Computed values

Cs2NaSmCl6 [Fm-3m] by r²SCAN-L (remark: other calculations of this phase find no net moment) => total spin moment per formula unit 5.0 μB
MgAsS3 [C2/m] by DFT-r2SCAN => total spin moment per formula unit 0.00 μB
MgCo3Al8O16 [P-4m2] by r²SCAN+U => total spin moment per formula unit 0.00 μB
filled skutterudite EuOs4Sb12 by RPBE => total spin moment per formula unit 6.1 μB
Pd3PbSnGe [Pnma] by DFT-r2SCAN => total spin moment per formula unit 0.00 μB
MnFeGe2 [P4/mmm] by DFT (LDA) (remark: other calculations of this phase find no net moment) => total spin moment per formula unit 0.63 μB
Sr2Pd2FeRuGe4 [C222] by vdW-DF2 (remark: doubtful; another spin order may be lower) => total spin moment per formula unit 1.92 μB
Al2Fe3Ge [R-3m] by DFT-r2SCAN (remark: not the ground state) => total spin moment per formula unit 5.53 μB
Mn2Mo2Cr3Ru [Pmmm] by BEEF-vdW (remark: doubtful; another spin order may be lower) => total spin moment per formula unit 3.38 μB
Ta5Fe3Os2Sb5 [Imm2] by DFT-PBE => total spin moment per formula unit 0.00 μB
CoPd4Al5 [P4/mmm] by MS-B86bl => total spin moment per formula unit 0.89 μB
W2Ir3B5 [Imm2] by DFT-r2SCAN => total spin moment per formula unit 0.00 μB
MgMnPa2O8 [C2] by DFT-r2SCAN => total spin moment per formula unit 0.00 μB
EuSbO4 [C2/c] by DFT-r2SCAN => total spin moment per formula unit 6.0 μB
YRh3B2 [P6/mmm] by DFT-r2SCAN => total spin moment per formula unit 0.00 μB
Hf7Pd16AgSn8 [Fm-3m] by DFT-r2SCAN => total spin moment per formula unit 0.00 μB